Calculated properties

Ni9ScMg2 (R-3m), under biaxial strain of +1% in the (0001) plane by PBEsol+DMFT → electronic heat capacity coefficient γ 63.54 mJ/(mol K²)